Calculated properties

Ni₂Mn₂BaAs₃ (Cmc2₁) was studied in r2SCAN, where its magnetic moment equals 7.3 μB per formula unit.
Within PBEsol, FeCo (P4/nmm) is found to have a magnetic moment of 3.95 μB per formula unit.
Within r2SCAN+rVV10, VSnF₈ (Imm2) is found to have a magnetic moment of 0.00 μB per formula unit.
Be₂Os₃Ta₃Si (P-62m) was studied in r2SCAN, where its magnetic moment equals 0.00 μB per formula unit.
Pt₃BiO₄ (Pm-3n) was studied in r2SCAN, where its magnetic moment equals 0.00 μB per formula unit.
Within r2SCAN+rVV10, Bi₂La₂Ca (P4/mbm) is found to have a magnetic moment of 0.00 μB per formula unit.
Within r2SCAN+rVV10, Cs2ZrSnTe4 (Pbcm) is found to have a magnetic moment of 0.00 μB per formula unit.
Within r2SCAN, Ga₃Na₃Te₂O₁₂ (R-3c) is found to have a magnetic moment of 0.00 μB per formula unit.
Bi7MnGa16S32 (I4) was studied in r2SCAN (remark: the magnetic order is undecided), where its magnetic moment equals 4.00 μB per formula unit.
InAgP₄S₆ (P3) was studied in r2SCAN, where its magnetic moment equals 0.00 μB per formula unit.
PdNiSi (Pnma) was studied in r2SCAN, where its magnetic moment equals 0.00 μB per formula unit.
Within r2SCANh, CuY₃GeS₇ (P6₃) is found to have a magnetic moment of 0.00 μB per formula unit.
PbCrO3 (Pm-3m) was studied in PBEsol (remark: not the ground state), where its magnetic moment equals 2.0 μB per formula unit.
MoNbBN (Cmcm) was studied in r2SCAN, where its magnetic moment equals 0.00 μB per formula unit.
PbRhLi₂ (F-43m) was studied in r2SCAN, where its magnetic moment equals 0.00 μB per formula unit.
Within PBEsol, fergusonite cerium orthoniobate is found to have a magnetic moment of 1.00 μB per formula unit.
Na2Li2Rh4Pd8Ge3Si3 (C2/m) was studied in r2SCAN, where its magnetic moment equals 0.00 μB per formula unit.
TlCoRhO4 (P21/m) was studied in r2SCAN (remark: the magnetic order is undecided), where its magnetic moment equals 0.00 μB per formula unit.
Mg2BeN2 (Ibam) was studied in HSE06, where its magnetic moment equals 0.00 μB per formula unit.
Hg₂Hf₅B₈ (P-3m1) was studied in r2SCAN, where its magnetic moment equals 0.00 μB per formula unit.
Within r2SCAN, Y2Ge3 (Immm) is found to have a magnetic moment of 0.00 μB per formula unit.
NiNb4S8 (P63/mmc) was studied in r2SCAN, where its magnetic moment equals 1.70 μB per formula unit.
Fe5InAl4 (P4/mmm) was studied in PBEsol (remark: another spin order may be lower), where its magnetic moment equals 5.48 μB per formula unit.
Within r2SCAN, TlGeSe₃ (R-3c) is found to have a magnetic moment of 0.00 μB per formula unit.